DFT results

La2MgCo5B2 [P4/mbm]
functional: r²SCAN
La 5d projected DOS at the Fermi level (states/eV per La atom): 0.21
La 4f projected DOS at the Fermi level (states/eV per La atom): 0.037
Co 3d projected DOS at the Fermi level (states/eV per Co atom): 0.31
B 2p projected DOS at the Fermi level (states/eV per B atom): 0.15

Sc3CoPd2 [P4/mmm]
functional: r²SCAN
Sc 3d projected DOS at the Fermi level (states/eV per Sc atom): 0.44
Co 3d projected DOS at the Fermi level (states/eV per Co atom): 0.18
Pd 4d projected DOS at the Fermi level (states/eV per Pd atom): 0.13

Y3AgAl3Ge2 [P-62m]
functional: r²SCAN
Y 4d projected DOS at the Fermi level (states/eV per Y atom): 0.60
Ag 4d projected DOS at the Fermi level (states/eV per Ag atom): 0.11
Al 3p projected DOS at the Fermi level (states/eV per Al atom): 0.22
Ge 4s projected DOS at the Fermi level (states/eV per Ge atom): 0.027
Ge 4p projected DOS at the Fermi level (states/eV per Ge atom): 0.24

YRh4Ag [F-43m]
functional: r²SCAN
Y 4d projected DOS at the Fermi level (states/eV per Y atom): 0.23
Rh 4d projected DOS at the Fermi level (states/eV per Rh atom): 1.43
Ag 4d projected DOS at the Fermi level (states/eV per Ag atom): 0.077

CuAl7 [Fm-3m]
functional: r²SCAN
Cu 3d projected DOS at the Fermi level (states/eV per Cu atom): 0.10
Al 3p projected DOS at the Fermi level (states/eV per Al atom): 0.21

RhPdP [P4/nmm]
functional: r²SCAN
Rh 4d projected DOS at the Fermi level (states/eV per Rh atom): 0.097
Pd 4d projected DOS at the Fermi level (states/eV per Pd atom): 0.20
P 3p projected DOS at the Fermi level (states/eV per P atom): 0.13

NiHf2N2 [I4/mmm]
functional: r²SCAN
Ni 3d projected DOS at the Fermi level (states/eV per Ni atom): 0.58
Hf 5d projected DOS at the Fermi level (states/eV per Hf atom): 0.42
N 2p projected DOS at the Fermi level (states/eV per N atom): 0.052

In3Cr2Cl7 [C2/m]
functional: r2SCAN+U+rVV10
In 5s projected DOS at the Fermi level (states/eV per In atom): 0.001
In 5p projected DOS at the Fermi level (states/eV per In atom): 0.003
Cr 3d projected DOS at the Fermi level (states/eV per Cr atom): 0.32
Cl 3p projected DOS at the Fermi level (states/eV per Cl atom): 0.022